Calculated properties

* Mg3S2Se in Immm: DFT-PBE unit cell volume (12 atoms) 231.0 Å³
* hexagonal LiRe2 in No. 194: DFT (r2SCAN) volume of the conventional unit cell (6 atoms) 90.12 Å³
* rhombohedral LiAl3B6O12(OH)4 in No. 160: DFT (r2SCAN) unit-cell volume (hexagonal axes) 609.3 Å³, number of formula units Z 3
* rhombohedral Na3Fe3PdO8 in No. 166: DFT-PBE (remark: not the ground state; doubtful: the cells may be in different spin or electronic states, so their differences needn't come from the stated change) volume of the conventional unit cell (hexagonal axes, 45 atoms) 531.1 Å³